Computed values

silver antimony ditelluride (Cmmm) | vdW-DF3-opt1 | volume of the conventional unit cell (8 atoms) 218.7 Å³
TaWCr2P4 (Amm2, no. 38) | DFT (PBEsol) | volume of the conventional unit cell (16 atoms) 215.1 Å³
GaAuSSe (P3m1) | DFT-LDA | volume of the conventional unit cell 90.45 Å³ | number of formula units Z 1
Ga$_3$Al$_2$P$_3$Se$_3$ (Pm) | DFT-LDA | volume of the conventional unit cell 238.6 Å³ | number of atoms in the cell 11
NiTaSi (P2$_1$/m) | r2SCAN meta-GGA | volume of the conventional unit cell (Z = 6) 239.4 Å³
ordered Cd$_{0.5}$Hg$_{0.5}$BeS$_2$ (I-42m) | HSE06 hybrid DFT | volume of the conventional unit cell (16 atoms) 309.6 Å³
Zr2NiGa3 (R-3m) | r2SCAN meta-GGA | volume of the conventional unit cell (hexagonal axes) 290.5 Å³ | number of formula units Z 3
HgMg$_5$O$_6$ (C2/m) | r2SCAN+D3(BJ) | volume of the conventional unit cell 241.7 Å³ | number of formula units Z 2
Cd2SnSSe2 (I4mm) | r2SCAN meta-GGA | volume of the conventional unit cell 283.1 Å³ | number of atoms in the cell 12 | volume per atom 23.59 Å³
LuRu2BP (Cmcm) | HISS | volume of the conventional unit cell 285.5 Å³ | number of atoms in the cell 20
Au$_3$BaSi (R3m) | AM05 | volume of the conventional unit cell (hexagonal axes) 340.7 Å³ | number of formula units Z 3 | volume per atom 22.72 Å³
Ru$_2$LiNaO$_4$ (Fdd2) | MACE-MPA-0 (machine-learned potential) | volume of the conventional unit cell 643.9 Å³ | number of formula units Z 8
LaLi$_2$AgP$_2$ (P-3m1) | HSE06 hybrid DFT | volume of the conventional unit cell (Z = 1) 108.6 Å³
TlKRb$_2$Br$_6$ (P2$_1$/c) | r2SCAN+rVV10 | volume of the conventional unit cell (Z = 2) 719.2 Å³
thortveitite-type scandium pyrosilicate | MACE-MPA-0 (machine-learned potential) | volume of the conventional unit cell 261.2 Å³ | number of formula units Z 2
TaZrSe2 (P-6m2) | rev-vdW-DF2 | volume of the conventional unit cell 86.87 Å³ | number of atoms in the cell 4
Y2ZrTaAs2 (Immm) | DFT (PBEsol) | volume of the conventional unit cell 247.0 Å³ | number of formula units Z 2
rocksalt stannous selenide (Fm-3m) | DFT (PBE) | volume of the conventional unit cell 222.2 Å³ | number of formula units Z 4
CuLi$_4$PBrCl (Imm2) | HSE06 hybrid DFT | volume of the conventional unit cell 341.0 Å³ | number of atoms in the cell 16
Cu$_{15}$Pd$_2$La$_2$ (R-3m) | r2SCAN meta-GGA | volume of the conventional unit cell (hexagonal axes) 816.2 Å³ | number of formula units Z 3 | volume per atom 14.32 Å³
AgHoBaS$_3$ (C2/m) | HSE06 hybrid DFT | volume of the conventional unit cell (Z = 4) 589.4 Å³ | volume per atom 24.56 Å³
ZrCu$_2$Ba$_2$Se$_5$ (C2/m) | r2SCAN+rVV10 | volume of the conventional unit cell 493.2 Å³ | number of formula units Z 2
AlScMgO$_4$ (R3m) | r2SCAN+rVV10 | volume of the conventional unit cell (hexagonal axes) 224.3 Å³ | number of atoms in the cell 21
W$_3$Ti (C2/m) | EAM (force field) | volume of the conventional unit cell (Z = 4) 260.2 Å³ | volume per atom 16.26 Å³
SnRuNb$_6$ (Pm-3) | DFT-LDA | volume of the conventional unit cell (8 atoms) 136.2 Å³
rocksalt cadmium monoxide | DFT (PBEsol) | volume of the conventional unit cell 103.2 Å³ | number of atoms in the cell 8
Ca$_2$Na$_4$GeAs$_4$ (Cc) | r2SCAN+rVV10 | volume of the conventional unit cell (Z = 4) 1090 Å³ | volume per atom 24.77 Å³
HfPdMnGa (F-43m) | DFT (PBEsol) | volume of the conventional unit cell 234.5 Å³ | number of formula units Z 4
AlZrC2 (R-3m) | PW91 | volume of the conventional unit cell (hexagonal axes, Z = 3) 139.9 Å³ | volume per atom 11.66 Å³
Pb$_3$Sn$_2$CGe$_4$ (Imm2) | r2SCAN meta-GGA | volume of the conventional unit cell (Z = 2) 553.6 Å³
ordered Zr$_{0.5}$Ti$_{0.5}$N (P-6m2) | PET-OMat-S (machine-learned potential) | volume of the conventional unit cell (4 atoms) 43.64 Å³
BiCuP2Te6 (R-3) | r2SCAN+rVV10 | volume of the conventional unit cell (hexagonal axes, Z = 6) 1844 Å³ | volume per atom 30.74 Å³